Calculated properties

PBEsol gives AgAuInBS4 (space group I-4) (remark: doubtful: the cell and its end members may not have kept one structure) a mixing energy relative to Ag2InBS4 and Au2InBS4 in the I-4 structure of -1.477 meV atom⁻¹.